Computed values

Task: estimate the PET-OMat-S (machine-learned potential) result for CoCrSi (space group #194).
Answer: conventional cell volume 68.26 Å³ and number of formula units Z 2

Q: What does PET-OMAD-S (machine-learned potential) give for Ti4O5 (space group #87)?
A: The volume of the conventional unit cell is 176.5 Å³, the number of atoms in the cell is 18 and the volume per atom is 9.808 Å³.

Task: estimate the SevenNet-0 (machine-learned potential) result for PaYO4 (space group #141).
Answer: unit cell volume 314.1 Å³ and number of formula units Z 4

Q: What does DFT-PBE give for rock salt SrTe?
A: The unit-cell volume is 305.8 Å³, the number of atoms in the cell is 8 and the volume per atom is 38.22 Å³.

Task: estimate the DFT-PBEsol result for AlZnCo3Ca (space group #10).
Answer: volume of the unit cell (Z = 1) 87.50 Å³

Task: estimate the DFT-PBEsol result for Ba2HgAsBi (space group #36).
Answer: cell volume V (20 atoms) 696.2 Å³

Task: estimate the MACE-MPA-0 (machine-learned potential) result for Ag2CuO (space group #12).
Answer: unit cell volume (16 atoms) 226.2 Å³ and volume per atom 14.14 Å³

Q: What does MS2 give for Sn2InAu (space group #123)?
A: The unit-cell volume is 93.35 Å³ and the number of atoms in the cell is 4.

Task: estimate the DFT-PBE result for ZnCdMg2S4 (space group #8).
Answer: volume of the unit cell 368.9 Å³, number of formula units Z 2 and volume per atom 23.06 Å³

Task: estimate the PET-OMAD-S (machine-learned potential) result for PbSi3Ge4 (space group #25).
Answer: unit cell volume 186.8 Å³ and number of atoms in the cell 8

Q: What does PET-OMAD-S (machine-learned potential) give for W5Ge3 (space group #140)?
A: The unit cell volume is 479.3 Å³ and the number of formula units Z is 4.

Q: What does DFT-r2SCAN give for Sr3NiSb2O9 (space group P-3m1)?
A: The unit cell volume (Z = 1) is 190.6 Å³.

Q: What does DFT-r2SCAN give for CuZr3N (space group #63)?
A: The unit cell volume (Z = 4) is 331.2 Å³.

Task: estimate the DFT-r2SCAN result for MnZnSe2 (space group R-3m) (remark: not the ground state).
Answer: conventional cell volume (hexagonal axes) 233.9 Å³ and number of atoms in the cell 12

Task: estimate the DFT-r2SCAN result for Ta3Bi2Cs3O12 (space group #12).
Answer: volume of the conventional unit cell (40 atoms) 813.2 Å³ and volume per atom 20.33 Å³

Task: estimate the DFT-PBE result for Cu5Sr (space group #191).
Answer: unit cell volume (6 atoms) 97.56 Å³ and volume per atom 16.26 Å³